Q: What does r2SCAN+rVV10 give for Fe3Co7 [C2/m]?
A: The mean ε2 of the transitions between bands from 800 to 2500 nm is 16.5, the mean absorption of a small sphere in water from 700 to 1350 nm is 5.9 μm² per μm³ and the mean absorption of a small sphere in water from 400 to 700 nm is 14.7 μm² per μm³.

Q: What does r2SCAN+rVV10 give for CaHf3S6 [I41/amd]?
A: The mean ε2 of the transitions between bands from 800 to 2500 nm is 5.0, the mean absorption of a small sphere in water from 700 to 1350 nm is 20.7 μm² per μm³ and the mean absorption of a small sphere in water from 400 to 700 nm is 6.2 μm² per μm³.